DFT results

ScMg3Zr2 (space group C2/m); r2SCAN; mean Bader charge (Mg): 0.56 e; mean Bader charge (Zr): -1.13 e
NaTl2AcBr6 (space group P21/c); r²SCAN+rVV10; mean Bader charge (Na): 0.88 e; mean Bader charge (Tl): 0.70 e; mean Bader charge (Ac): 2.16 e; mean Bader charge (Br): -0.74 e
KCuUTe3 (space group Cmcm); r²SCAN+rVV10; mean Bader charge (K): 0.81 e; mean Bader charge (Cu): 0.15 e; mean Bader charge (U): 1.77 e; mean Bader charge (Te): -0.91 e
C8H8O3 (space group Cc); r²SCAN+rVV10; mean Bader charge (C): 0.31 e; mean Bader charge (H): 0.15 e; mean Bader charge (O): -1.21 e
CaRu2Al2B (space group P4/mmm); r2SCAN; mean Bader charge (Ca): 1.40 e; mean Bader charge (Ru): -1.58 e; mean Bader charge (Al): 1.07 e; mean Bader charge (B): -0.36 e
LaMnCuSi2 (space group I-4m2); r2SCAN; mean Bader charge (La): 1.48 e; mean Bader charge (Mn): 0.43 e; mean Bader charge (Cu): -0.29 e; mean Bader charge (Si): -0.81 e
C20H10ClFN2O (space group P-1); r²SCAN+rVV10; mean Bader charge (C): 0.19 e; mean Bader charge (H): 0.09 e; mean Bader charge (O): -1.21 e; mean Bader charge (N): -1.27 e; mean Bader charge (Cl): -0.25 e; mean Bader charge (F): -0.69 e
Cu2ZnO4 (space group I41/a); r2SCAN; mean Bader charge (Cu): 1.24 e; mean Bader charge (Zn): 1.42 e; mean Bader charge (O): -0.98 e
Cs2Sr2BiSb (space group P4mm); r²SCAN+rVV10; mean Bader charge (Cs): 0.69 e; mean Bader charge (Sr): 1.33 e; mean Bader charge (Bi): -2.00 e; mean Bader charge (Sb): -2.05 e
Al2Te2O7 (space group C2/c); r2SCAN; mean Bader charge (Al): 2.59 e; mean Bader charge (Te): 2.49 e; mean Bader charge (O): -1.45 e
LiMg4V3O12 (space group I-42d); r2SCAN; mean Bader charge (Li): 0.93 e; mean Bader charge (Mg): 1.77 e; mean Bader charge (V): 2.29 e; mean Bader charge (O): -1.24 e
KNaMoO2F4 (space group P4/nmm); r2SCAN; mean Bader charge (K): 0.90 e; mean Bader charge (Na): 0.91 e; mean Bader charge (Mo): 2.99 e; mean Bader charge (O): -1.00 e; mean Bader charge (F): -0.70 e
Rh3Pd2Pt4 (space group C2/m); r2SCAN; mean Bader charge (Rh): 0.21 e; mean Bader charge (Pd): 0.04 e; mean Bader charge (Pt): -0.18 e
sodium hydrazinidoborane (NaBN2H6) (space group P21/c); r2SCAN; mean Bader charge (Na): 0.88 e; mean Bader charge (B): 1.95 e; mean Bader charge (N): -0.94 e; mean Bader charge (H): -0.16 e
SrMgF4 (space group Cmc21); r2SCAN; mean Bader charge (Sr): 1.74 e; mean Bader charge (Mg): 1.79 e; mean Bader charge (F): -0.88 e
V5Fe4Ru (space group P4/mmm); r2SCAN; mean Bader charge (V): 0.86 e; mean Bader charge (Fe): -0.77 e; mean Bader charge (Ru): -1.20 e
Ti3N2 (space group P-3m1); r2SCAN; mean Bader charge (Ti): 1.26 e; mean Bader charge (N): -1.89 e
Ag12InAl3 (space group P4/mmm); r2SCAN; mean Bader charge (Ag): -0.29 e; mean Bader charge (In): 0.44 e; mean Bader charge (Al): 1.01 e
Sn2Te3 (space group Pnma); r²SCAN+rVV10; mean Bader charge (Sn): 0.67 e; mean Bader charge (Te): -0.45 e
Y4PTe2Se (space group P2/m); r²SCAN+rVV10; mean Bader charge (Y): 1.70 e; mean Bader charge (P): -2.23 e; mean Bader charge (Te): -1.45 e; mean Bader charge (Se): -1.67 e
Zr4CoRu3 (space group P4/mmm); r2SCAN; mean Bader charge (Zr): 1.50 e; mean Bader charge (Co): -1.24 e; mean Bader charge (Ru): -1.58 e
La4RuZn2 (space group C2/m); r2SCAN; mean Bader charge (La): 1.00 e; mean Bader charge (Ru): -1.76 e; mean Bader charge (Zn): -1.12 e